Simulation summary

| Compound | Space group | System | Functional | Remark | Result |
|---|---|---|---|---|---|
| hexagonal antiperovskite Ba3SbN | - | electron transport | r²SCAN+SOC | The undoped crystal's own electrons and holes change the coefficient by 10 μV/K or more up to 10¹⁸ per cm³ at 900 K, and the second set's often at heavier doping and lower temperature too. Those values hang on the gap, and on giving electrons and holes the same relaxation time. r2SCAN usually makes a gap too narrow. HSE06 gives these bands a gap of 1.30 eV | Seebeck coefficient at 600 K (doping 1e+18 per cm³) -554 μV/K; Seebeck coefficient at 600 K (doping 1e+19 per cm³) -358 μV/K; Seebeck coefficient at 600 K (doping 1e+20 per cm³) -179 μV/K; Seebeck coefficient at 600 K (doping 1e+21 per cm³) -84 μV/K |
| orthorhombic TmLiSiO4 | Pnma | - | r²SCAN | - | shear modulus 55 GPa; Young's modulus 140 GPa |
| GaSe (0001) (P63/mmc) on top of monoclinic Ag2SiS3 (10-1) | - | - | r²SCAN+rVV10 | - | work of separation 0.210 J/m²; shortest distance across 2.78 Å; interface dipole -0.402 eV |
| monoclinic RuAm2LiO6 | P21/c | - | r²SCAN | - | nearest neighbours (Li–O) 1.97 Å; nearest neighbours (Ru–O) 1.97 Å; nearest neighbours (Am–O) 2.29 Å |
| Sn2PtS6 | C2/m | -0.5% biaxial strain in the (001) plane | PET-OMat-S+D3(BJ) (machine-learned potential) | - | energy relative to the unstrained cell 0.264 meV/atom; mean in-plane stress, positive in tension -0.430 GPa |
| orthorhombic PdFe3Ir3 | Cmcm | pressure: 9 GPa | PBEsol | - | volume 12.5 Å³/atom |
| rhombohedral Rh4Zr3Mg | R-3m | - | r²SCAN | - | interband ε2 (0.5 eV) 53; interband ε2 (0.75 eV) 27; interband ε2 (1 eV) 17; interband ε2 (1.25 eV) 16; interband ε2 (1.5 eV) 15; interband ε2 (2 eV) 11 |
| SrAl2S4 | Fddd | at 600 K | r²SCAN | - | median free path (heat carriers) 24 nm; median speed (heat carriers) 2.8 km/s; median lifetime (heat carriers) 7.7 ps |
| orthorhombic RuIrMoW | Pmmm | - | TM | - | energy of formation -0.13 eV/atom |
| hexagonal SnCuTb3S7 | P63 | Mg_Tb, under the most favorable growth conditions for the defect | r²SCAN with HSE06 band edges | further charges may be stable | formation energy with Fermi level at valence band top (charge +1) 1.82 eV; formation energy with Fermi level at valence band top (charge 0) 1.76 eV; formation energy with Fermi level at valence band top (charge -1) 2.43 eV |
| CrPd4Pt3 | Immm | - | r²SCAN | - | states at Fermi level with spin-orbit coupling 1.30 per eV per atom |
| low-pressure magnesium boron nitride | - | p-type conduction | HSE06+SOC | - | highest power factor over relaxation time (300 K) 15 ×10¹⁰ W/(m K² s); highest power factor over relaxation time (600 K) 32 ×10¹⁰ W/(m K² s); highest power factor over relaxation time (900 K) 47 ×10¹⁰ W/(m K² s) |
| monoclinic UGeSe4 | P2/m | - | r²SCAN+rVV10 | - | energy above hull 214 meV/atom; cohesive energy 4.17 eV/atom; density 6.26 g/cm³; formation energy with spin-orbit coupling -0.730 eV/atom |
| orthorhombic U2CsO6 | Imma | - | HSE06 | - | computed band gap 2.88 eV |
| a-Si-C-H (37 at.% C and 6 at.% H, balance Si, mass density 2.329 g cm⁻³) | - | - | r²SCAN with HSE06's shift | a learned potential made the glass; this method failed a lab check: refractive index | refractive index at 633 nm 3.101 |
| orthorhombic Mg2GeS4 | Pnma | v_Ge | r²SCAN with HSE06 band edges | further charges may be stable | zero phonon line (electron capture at charge +1) 1.86 eV; relaxation energy (electron capture at charge +1) 0.89 eV; mean phonon energy (electron capture at charge +1) 31 meV; lower bound on the Huang Rhys factor (electron capture at charge +1) 29.0; classical barrier to nonradiative capture (electron capture at charge +1) 0.26 eV; emission peak if radiative (electron capture at charge +1) 0.97 eV |
| monoclinic NaN4H12B | Cc | - | r²SCAN | - | quadrupole coupling size (B) 0.088 MHz; highest NQR line (B) 0.046 MHz |
| monoclinic NpSe3 | P21/m | - | r²SCAN+rVV10 | - | elastic constant (C46) 0.9 GPa |
| ErMgSn | I4/mmm | - | r²SCAN | - | elastic constant (C11) 117 GPa; elastic constant (C12) 53.3 GPa; elastic constant (C13) 23.3 GPa; elastic constant (C33) 140 GPa; elastic constant (C44) 32.5 GPa; elastic constant (C66) 70.8 GPa |
| MgIn–Si (001) interface | - | - | r²SCAN with HSE06 band edges | this method failed its lab check | electron barrier 0.36 eV; hole barrier 0.76 eV |
| orthorhombic vanadium pentoxide | Pnma | Va_O, Wyckoff site 4c, atomic coordinates 0.29, 0.25, 0.88 | HSE06 | further charges may be stable | transition level above valence band (+2/+1) 2.40 eV; transition level below conduction band (+2/+1) 1.16 eV |
| triclinic Na5H7S4O18 | P-1 | - | r²SCAN | - | distance to the next valence band 0.00 eV |
| tetragonal Al4Au3ScLa2 | P-4m2 | - | r²SCAN | - | states at Fermi level with spin-orbit coupling 0.62 per eV per atom |
| tetragonal WTa5 | P4/mmm | - | r²SCAN | - | interband ε2 (0.5 eV) 84; interband ε2 (0.75 eV) 30; interband ε2 (1 eV) 12; interband ε2 (1.25 eV) 7.7; interband ε2 (1.5 eV) 8.3; interband ε2 (2 eV) 12 |